Calculated properties

NaTi$_3$N$_4$ in No. 166 was studied in r²SCAN, Reuss's bound at 300 K, where its r2SCAN-calculated K$_{Reuss}$ at 300 K equals 171.1 GPa.